Computed values

With r²SCAN, we obtain for Ce2HfB6C3 (P6/mmm) a volume of the conventional unit cell (Z = 1) of 131.4 Å³.

Calculations on Fr2NbAtBr5 (I4mm) with r2SCAN+rVV10 yield a volume of the conventional unit cell of 673.7 Å³ and a number of formula units Z of 2.

With GGA-PBEsol, we obtain for CaFePdGe2 (I-4m2) (remark: not the ground state) a volume of the conventional unit cell of 173.4 Å³ and a number of atoms in the cell of 10.

With GGA-PBEsol, we obtain for Hf3Rh4Pt (P4/mmm) a volume of the conventional unit cell of 128.4 Å³ and a number of atoms in the cell of 8.

Calculations on La2IrRhAu (Pm) with GGA-PBEsol yield a volume of the conventional unit cell (Z = 1) of 112.3 Å³ and a volume per atom of 22.46 Å³.

With r2SCAN+U, we obtain for Yb2CoRhO6 (C2/m) a volume of the conventional unit cell (Z = 2) of 215.4 Å³.

Calculations on sodium niobium oxide (P2/c) with r²SCAN yield a volume of the conventional unit cell (Z = 8) of 567.2 Å³.

With GGA-PBEsol, we obtain for LaAg3Zn (Cm) a volume of the conventional unit cell (10 atoms) of 204.1 Å³.

Calculations on V2TaSn (Cmcm) with MACE-MPA-0 (machine-learned potential) yield a volume of the conventional unit cell of 266.6 Å³ and a number of formula units Z of 4.

Calculations on Sb(SO4)F (P-1) with r2SCAN+rVV10 yield a volume of the conventional unit cell (14 atoms) of 192.6 Å³.

With SevenNet-l3i5 (machine-learned potential), we obtain for wadsleyite (magnesium orthosilicate) a volume of the conventional unit cell (Z = 8) of 557.6 Å³.

With HISS, we obtain for Lu2Ni2Al (Immm) a volume of the conventional unit cell (10 atoms) of 177.0 Å³.